DFT results

With OFR2, we obtain for La$_2$Ru$_2$PbSi [P4mm, tetragonal] a density of states within about 0.2 eV of the Fermi energy of 0.879 states/eV per atom.
With DFT-r2SCAN, we obtain for Sr$_2$CaMoN$_4$ [Pmn2$_1$, orthorhombic] a bandgap pressure coefficient α$_P$ of 26.9 meV/GPa, a computed bandgap volume deformation potential α$_V$ of -1.97 eV, a computed change in the smallest direct energy gap per unit volumetric strain of -1.01 eV and a B of 73.3 GPa.
Calculations on Au$_2$AgAl (102) [P4/mmm, tetragonal] (terminated by Au over AgAl) with DFT-r2SCAN yield an electron work function of 4.78 eV.
With HSEsol, we obtain for AgPb$_7$Al$_{16}$Te$_{32}$ [I422, tetragonal] a magnetic moment of 0.00 μB/atom.